DFT results

Within r2SCAN meta-GGA, tetragonal MgAgGa$_{14}$ (space group P4/mmm, No. 123) is found to have an Ag 4d PDOS at E$_{F}$ (states/eV/Ag atom) of 0.063, a Ga 4s PDOS at E$_{F}$ (states/eV/Ga atom) of 0.13 and a Ga 4p PDOS at E$_{F}$ (states/eV/Ga atom) of 0.24.
Within r2SCAN+rVV10, orthorhombic PuI$_{3}$Br (space group Imma, No. 74) is found to have a hull distance of 87 meV atom⁻¹, a cohesive energy of the solid of 3.09 eV per atom, a ρ of 5.58 g/cm^3 and an E$_{form}$ (SOC) of -1.192 eV per atom.
Within DFT (PBEsol), YCo3Ni2 (space group P6/mmm) (spins up-up-down) is found to have a net magnetic moment μ of 0.00 μB/atom.
BaSnO3 (space group Pnma) was studied in r2SCAN shifted to the HSE06 gap, where its index of refraction along a at a wavelength of 589 nm equals 1.85, its refractive index n along [010] at λ = 589 nm equals 1.84 and its real part of the refractive index for E ∥ c at 589 nm equals 1.89. In experiments on BaSnO3 (Pm-3m), the refractive index is 1.94 (single crystal, at 1000 nm, melt-grown). In experiments on BaSnO3 (cubic perovskite, Pm-3m), the refractive index is 1.94 (single crystal, at 1000 nm).
monoclinic La$_{8}$NiRuRh$_{2}$ (space group P2/m, No. 10) was studied in r2SCAN meta-GGA, where its density of states at the Fermi level equals 0.89 per eV per atom.
Within r2SCAN meta-GGA, orthorhombic V$_{2}$FeRh (space group Pmma, No. 51) is found to have an electron occupation of the 3d subshell per vanadium atom of 3.9, a normalized first moment of the occupied V 3d projected density of states about E$_{F}$ of -2.31 eV, an electron occupation of the 3d subshell per iron atom of 6.7, a normalized first moment of the occupied Fe 3d projected density of states about E$_{F}$ of -3.10 eV, an electron occupation of the 4d subshell per rhodium atom of 8.3 and a normalized first moment of the occupied Rh 4d projected density of states about E$_{F}$ of -3.47 eV.
Y2IrInC (space group P4/mmm) was studied in r2SCAN meta-GGA, where its d$_{NN}$(Ir–C) equals 1.95 Å, its d$_{NN}$(Y–C) equals 2.53 Å and its d$_{NN}$(Y–In) equals 3.20 Å.
Interstitial O diffusion in orthorhombic yttrium fluoride (charge state 0) was studied in RPA+ on r2SCAN's orbitals (remark: this method missed its lab check), where its three-dimensional diffusion barrier equals 0.82 eV.